DFT results

r²SCAN predicts that TaCuAu<sub>4</sub> (No. 123) has a field gradient Vzz (Ta) of 11.9 ×10²¹ V/m², a field gradient's asymmetry (Ta) of 0.00, a quadrupole coupling size (Ta) of 911 MHz, a highest NQR line (Ta) of 195 MHz, a field gradient Vzz (Cu) of -0.81 ×10²¹ V/m² and a field gradient's asymmetry (Cu) of 0.00.

r²SCAN gives CaCu<sub>2</sub>Ga (No. 166) a field gradient Vzz (Ca) of -2.84 ×10²¹ V/m², a field gradient's asymmetry (Ca) of 0.00, a quadrupole coupling size (Ca) of 2.80 MHz, a highest NQR line (Ca) of 0.600 MHz, a field gradient Vzz (Cu) of 6.27 ×10²¹ V/m² and a field gradient's asymmetry (Cu) of 0.00.

r²SCAN predicts that Rb3BiSb2O6 (P-3m1) has a field gradient Vzz (Bi) of 3.02 ×10²¹ V/m², a field gradient's asymmetry (Bi) of 0.00, a quadrupole coupling size (Bi) of 30.8 MHz, a highest NQR line (Bi) of 5.14 MHz, a field gradient Vzz (Sb) of -29.9 ×10²¹ V/m² and a field gradient's asymmetry (Sb) of 0.00.

r²SCAN gives LiSr<sub>2</sub>Pt<sub>4</sub>Si<sub>3</sub> (No. 115) a field gradient Vzz (Li) of 0.11 ×10²¹ V/m², a field gradient's asymmetry (Li) of 0.00, a quadrupole coupling size (Li) of 0.104 MHz, a highest NQR line (Li) of 0.052 MHz, a field gradient Vzz (Sr) of -2.98 ×10²¹ V/m² and a field gradient's asymmetry (Sr) of 0.19.

r²SCAN predicts that Nb<sub>2</sub>FeRh<sub>9</sub> (No. 123) has a field gradient Vzz (Nb) of -0.37 ×10²¹ V/m², a field gradient's asymmetry (Nb) of 0.00, a quadrupole coupling size (Nb) of 2.89 MHz, a highest NQR line (Nb) of 0.482 MHz, a field gradient Vzz (Fe) of 0.52 ×10²¹ V/m² and a field gradient's asymmetry (Fe) of 0.00.

r²SCAN predicts that ZnRhSnS<sub>4</sub> (No. 74) has a field gradient Vzz (Zn) of -2.38 ×10²¹ V/m², a field gradient's asymmetry (Zn) of 0.70, a quadrupole coupling size (Zn) of 7.03 MHz, a highest NQR line (Zn) of 1.96 MHz, a field gradient Vzz (Rh) of 4.03 ×10²¹ V/m² and a field gradient's asymmetry (Rh) of 0.51.

r²SCAN predicts that CsOs(PO<sub>4</sub>)<sub>2</sub> (No. 147) has a field gradient Vzz (Cs) of 6.78 ×10²¹ V/m², a field gradient's asymmetry (Cs) of 0.02, a quadrupole coupling size (Cs) of 0.562 MHz, a highest NQR line (Cs) of 0.120 MHz, a field gradient Vzz (P) of -5.74 ×10²¹ V/m² and a field gradient's asymmetry (P) of 0.01.

r²SCAN gives URu₂Rh (P4/mmm) a field gradient Vzz (Ru) of -8.51 ×10²¹ V/m², a field gradient's asymmetry (Ru) of 0.10, a quadrupole coupling size (Ru) of 94.6 MHz, a highest NQR line (Ru) of 28.3 MHz, a field gradient Vzz (Rh) of -7.37 ×10²¹ V/m² and a field gradient's asymmetry (Rh) of 0.00.

r²SCAN gives NbV<sub>2</sub>Ga (No. 123) a field gradient Vzz (Nb) of 4.25 ×10²¹ V/m², a field gradient's asymmetry (Nb) of 0.00, a quadrupole coupling size (Nb) of 32.9 MHz, a highest NQR line (Nb) of 5.48 MHz, a field gradient Vzz (V) of -3.05 ×10²¹ V/m² and a field gradient's asymmetry (V) of 0.00.

r²SCAN predicts that Mg<sub>2</sub>RhPt (No. 123) has a field gradient Vzz (Mg) of 0.06 ×10²¹ V/m², a field gradient's asymmetry (Mg) of 0.00, a quadrupole coupling size (Mg) of 0.277 MHz, a highest NQR line (Mg) of 0.083 MHz, a field gradient Vzz (Rh) of 1.40 ×10²¹ V/m² and a field gradient's asymmetry (Rh) of 0.00.

r2SCAN+U predicts that SrPaMo<sub>2</sub>O<sub>8</sub> (No. 82) has a field gradient Vzz (Sr) of -0.071 ×10²¹ V/m², a field gradient's asymmetry (Sr) of 0.00, a quadrupole coupling size (Sr) of 0.524 MHz and a highest NQR line (Sr) of 0.087 MHz.

r2SCAN+rVV10 predicts that Tl<sub>2</sub>Sc<sub>2</sub>HfTe<sub>6</sub> (No. 12) has a field gradient Vzz (Hf) of -4.78 ×10²¹ V/m², a field gradient's asymmetry (Hf) of 0.57, a quadrupole coupling size (Hf) of 389 MHz and a highest NQR line (Hf) of 80.6 MHz.